{"compound": "Mg₂ScSr", "space_group": "P4/mmm", "method": "r²SCAN", "energy above the convex hull [meV/atom]": 87, "cohesive energy per atom [eV atom⁻¹]": 2.31, "total DOS at the Fermi energy [per eV per atom]": 0.88, "band-structure Sommerfeld coefficient γ_band [mJ/(mol K²)]": 8.28, "crystallographic density Dx [g cm⁻³]": 2.56}
{"compound": "InMg₂SiSr", "space_group": "I4mm", "method": "r²SCAN", "energy above the convex hull [meV/atom]": 6, "cohesive energy per atom [eV atom⁻¹]": 2.84, "total DOS at the Fermi energy [per eV per atom]": 0.23, "band-structure Sommerfeld coefficient γ_band [mJ/(mol K²)]": 2.75, "crystallographic density Dx [g cm⁻³]": 3.69}
{"compound": "Rb6OBr4", "space_group": "R-3c", "method": "r2SCAN+rVV10", "phonon contribution to the entropy (T = 50 K) [J/(mol K)]": 123, "phonon contribution to the entropy (T = 100 K) [J/(mol K)]": 266, "phonon contribution to the entropy (T = 200 K) [J/(mol K)]": 439, "phonon contribution to the entropy (T = 298 K) [J/(mol K)]": 544, "phonon contribution to the entropy (T = 600 K) [J/(mol K)]": 735, "phonon contribution to the entropy (T = 1000 K) [J/(mol K)]": 874}
{"compound": "BS₃Se₄Y₈", "space_group": "R3̄m", "method": "r²SCAN", "energy above the convex hull [meV/atom]": 0.0, "cohesive energy per atom [eV atom⁻¹]": 5.63, "total DOS at the Fermi energy [per eV per atom]": 0.28, "band-structure Sommerfeld coefficient γ_band [mJ/(mol K²)]": 10.6, "crystallographic density Dx [g cm⁻³]": 5.24}
{"compound": "HfMgPtRu", "space_group": "F4̄3m", "method": "r²SCAN", "energy above the convex hull [meV/atom]": 69, "cohesive energy per atom [eV atom⁻¹]": 5.83, "total DOS at the Fermi energy [per eV per atom]": 0.10, "band-structure Sommerfeld coefficient γ_band [mJ/(mol K²)]": 0.92, "crystallographic density Dx [g cm⁻³]": 12.81, "formation energy E_f calculated with spin–orbit coupling (SOC) [eV atom⁻¹]": -0.817}
{"compound": "Ti3V3Sn2", "space_group": "R32", "method": "r²SCAN", "energy above the convex hull [meV/atom]": 102, "cohesive energy per atom [eV atom⁻¹]": 4.55, "total DOS at the Fermi energy [per eV per atom]": 0.86, "band-structure Sommerfeld coefficient γ_band [mJ/(mol K²)]": 16.16, "crystallographic density Dx [g cm⁻³]": 6.55, "formation energy E_f calculated with spin–orbit coupling (SOC) [eV atom⁻¹]": -0.224}
{"compound": "BaMgCu2Si2", "space_group": "P-3m1", "method": "r²SCAN", "energy above the convex hull [meV/atom]": 77, "cohesive energy per atom [eV atom⁻¹]": 3.77, "total DOS at the Fermi energy [per eV per atom]": 0.48, "band-structure Sommerfeld coefficient γ_band [mJ/(mol K²)]": 6.84, "crystallographic density Dx [g cm⁻³]": 4.89}
{"compound": "CuNb₄Si", "space_group": "P4/mcc", "method": "r²SCAN", "energy above the convex hull [meV/atom]": 52, "cohesive energy per atom [eV atom⁻¹]": 6.00, "total DOS at the Fermi energy [per eV per atom]": 0.85, "band-structure Sommerfeld coefficient γ_band [mJ/(mol K²)]": 12.06, "crystallographic density Dx [g cm⁻³]": 7.93}
{"compound": "Gd₂Ni₂O₅", "space_group": "R32", "method": "PET-OMat, harmonic, at constant volume, on a structure that the potential relaxed and DFT didn't", "harmonic heat capacity at 298 K by a learned potential [J/(mol K)]": 188.1}
{"compound": "InMg₂Zn", "space_group": "Pmmm", "method": "r²SCAN", "energy above the convex hull [meV/atom]": 75, "cohesive energy per atom [eV atom⁻¹]": 1.89, "total DOS at the Fermi energy [per eV per atom]": 0.34, "band-structure Sommerfeld coefficient γ_band [mJ/(mol K²)]": 3.24, "crystallographic density Dx [g cm⁻³]": 4.72}
{"compound": "Ir₄RhTa₅", "space_group": "P4/mmm", "method": "r²SCAN", "energy above the convex hull [meV/atom]": 18, "cohesive energy per atom [eV atom⁻¹]": 7.99, "total DOS at the Fermi energy [per eV per atom]": 0.69, "band-structure Sommerfeld coefficient γ_band [mJ/(mol K²)]": 16.3, "crystallographic density Dx [g cm⁻³]": 18.69, "formation energy E_f calculated with spin–orbit coupling (SOC) [eV atom⁻¹]": -0.624}
{"compound": "MoSi2", "space_group": "P4/mmm", "system": "on the lattice of FeSi2", "expt.": "unstrained MoSi2 (I4/mmm): Sommerfeld coefficient = 0.57 mJ/(mol K²) (low-temperature specific heat)", "method": "PBEsol+DMFT", "electronic specific heat coefficient [mJ/(mol K²)]": 5.331}